Calculated properties

Crystal  Functional  Spacing [Å]
Pt3Sn(111) on SnO2-ended BaSnO3(001) (cubic perovskite structure)  r²SCAN+rVV10  2.18
Pt3Sn(111) on NaF(001) (rock salt structure)  r²SCAN+rVV10  2.68
Cu(001) on top of SiC(10−10) (4H structure)  r²SCAN+rVV10  1.55
Pd(111) on ZrO2(210) (polar orthorhombic hafnia structure)  r²SCAN+rVV10  1.91